Crystal	Space group	Method	First-neighbor distance r(Ge–N) [Å]	First-neighbor distance r(Na–N) [Å]
NaGe2N3	Cmc21	r²SCAN	1.79	2.35